Simulation summary

DFT-r2SCAN predicts that C2 N1 O3 Sc6 (C2/m, no. 12) has a resistivity times mean free path along worst axis of 25.0 ×10⁻¹⁶ Ω m².
r2SCAN+rVV10 gives Ba6PTe2Br3 (C2/m) a resistivity times mean free path along worst axis of 38.7 ×10⁻¹⁶ Ω m².